Simulation summary

Crystal & Symmetry & System & Method & Result \\
\hline
AgAu$_{14}$Al intermetallic & P4/mmm & - & r2SCAN & average Bader charge of Ag 0.30 e; average Bader charge of Au -0.14 e; average Bader charge of Al 1.71 e \\
wurtzite MgTe & P6$_3$mc & electron transport & r2SCAN+SOC & S (600 K, doping 1e+18 cm⁻³) -398 uV/K; S (600 K, doping 1e+19 cm⁻³) -219 uV/K; S (600 K, doping 1e+20 cm⁻³) -154 uV/K; S (600 K, doping 1e+21 cm⁻³) -99 uV/K \\
SrCaO2 & P4/mmm & on the lattice of CaCdO2 & PET-OMat-S (machine-learned potential) & minimum optical phonon frequency ω$_{min}$ at the Γ point (imaginary modes negative) 130.2 cm^-1 \\
Sn4Bi3 & R-3m & - & r2SCAN+rVV10 & ΔE$_f$ 0.08 eV atom⁻¹ \\